DFT results

| Crystal | Symmetry | Method | Result |
|---|---|---|---|
| Ir1 Pt2 Zn3 Zr3 | P$\bar{6}$2m | DFT-r2SCAN | states at Fermi level with spin-orbit coupling 0.61 per eV per atom; cohesive energy with spin-orbit coupling 5.02 eV/atom |
| Bi1 Sb2 Te3 Y6 | C2/m | r²SCAN+rVV10 | states at Fermi level with spin-orbit coupling 0.39 per eV per atom |
| Ba1 Rh4 Sb12 | Im$\bar{3}$ | r²SCAN+rVV10 | states at Fermi level with spin-orbit coupling 0.49 per eV per atom |
| Gd2Ir2Be | Immm | DFT-r2SCAN | states at Fermi level with spin-orbit coupling 0.44 per eV per atom |
| MgCuBi | P63mc | DFT-r2SCAN | states at Fermi level with spin-orbit coupling 0.18 per eV per atom |
| Cu3 Ge1 Te4 | I$\bar{4}$2m | r²SCAN+rVV10 | states at Fermi level with spin-orbit coupling 0.42 per eV per atom |
| Br3 Fr6 I2 | C2/m | r²SCAN+rVV10 | states at Fermi level with spin-orbit coupling 0.14 per eV per atom |
| Bi5 Ga2 In5 | C2/m | r²SCAN+rVV10 | states at Fermi level with spin-orbit coupling 0.42 per eV per atom |
| CeIrSi3 | I4mm | DFT-r2SCAN | states at Fermi level with spin-orbit coupling 0.34 per eV per atom |
| Cu2 Hf1 P2 | P$\bar{3}$m1 | DFT-r2SCAN | states at Fermi level with spin-orbit coupling 0.10 per eV per atom; cohesive energy with spin-orbit coupling 4.83 eV/atom |
| Ca1 Ir2 Ti1 Zr1 | I$\bar{4}$m2 | DFT-r2SCAN | states at Fermi level with spin-orbit coupling 0.69 per eV per atom; cohesive energy with spin-orbit coupling 5.77 eV/atom |
| Co4Sn5 | P21/m | DFT-r2SCAN | states at Fermi level with spin-orbit coupling 0.32 per eV per atom |
| Ir2 La6 N1 Pt1 | P2$_{1}$/c | DFT-r2SCAN | states at Fermi level with spin-orbit coupling 0.76 per eV per atom; cohesive energy with spin-orbit coupling 5.47 eV/atom |
| Cu1 Sc3 Sn3 | C2/m | DFT-r2SCAN | states at Fermi level with spin-orbit coupling 0.58 per eV per atom |
| MgRhCuAu | Pmmm | DFT-r2SCAN | states at Fermi level with spin-orbit coupling 0.60 per eV per atom |
| C3 Ga3 W2 Zr4 | C2/c | DFT-r2SCAN | states at Fermi level with spin-orbit coupling 0.30 per eV per atom |
| Sr6Sn2NS | Fm-3m | r²SCAN+rVV10 | states at Fermi level with spin-orbit coupling 0.52 per eV per atom |
| Sb2 Te1 Y4 | I$\bar{4}$2d | r²SCAN+rVV10 | states at Fermi level with spin-orbit coupling 0.71 per eV per atom |
| Fe1 I1 Th1 | P$\bar{3}$m1 | r²SCAN+rVV10 | states at Fermi level with spin-orbit coupling 0.45 per eV per atom |
| La1 Mg4 Pt1 | Pmma | DFT-r2SCAN | states at Fermi level with spin-orbit coupling 0.69 per eV per atom; cohesive energy with spin-orbit coupling 3.12 eV/atom |
| Cu1 S8 Sn4 | F$\bar{4}$3m | DFT-r2SCAN | states at Fermi level with spin-orbit coupling 0.23 per eV per atom |
| Cu1 Ir1 Rh6 | C2/m | DFT-r2SCAN | states at Fermi level with spin-orbit coupling 1.01 per eV per atom; cohesive energy with spin-orbit coupling 5.22 eV/atom |
| Sr2Ir2Cu | Immm | DFT-r2SCAN | states at Fermi level with spin-orbit coupling 0.34 per eV per atom |
| In1 Sb3 Zn3 | R$\bar{3}$ | r²SCAN+rVV10 | states at Fermi level with spin-orbit coupling 0.31 per eV per atom |
| Br2 Cs3 I5 In2 | I4/mmm | r²SCAN+rVV10 | states at Fermi level with spin-orbit coupling 0.16 per eV per atom |
| Au2 Cd3 Cs2 | C2/m | DFT-r2SCAN | states at Fermi level with spin-orbit coupling 0.33 per eV per atom |
| Mn1 Ni1 Pd1 Pt1 | Pmmm | DFT-r2SCAN | states at Fermi level with spin-orbit coupling 0.60 per eV per atom |
| Cu2 In1 Ir1 | P4/mmm | DFT-r2SCAN | states at Fermi level with spin-orbit coupling 0.29 per eV per atom |
| Al4 Ir5 Ti1 | P4/mmm | DFT-r2SCAN | states at Fermi level with spin-orbit coupling 0.23 per eV per atom; cohesive energy with spin-orbit coupling 6.11 eV/atom |
| La4Ag2Au5 | P2/m | DFT-r2SCAN | states at Fermi level with spin-orbit coupling 0.68 per eV per atom |
| Ce4 S8 Tl1 | C2/m | r²SCAN+rVV10 | states at Fermi level with spin-orbit coupling 1.13 per eV per atom |
| Bi1 Lu3 Se2 | P$\bar{3}$m1 | DFT-r2SCAN | states at Fermi level with spin-orbit coupling 0.36 per eV per atom |